First-principles data

DFT-r2SCAN predicts that Sc4InC2Bi in P-6m2, no. 187 has an average volume per atom of 19 Å^3/atom.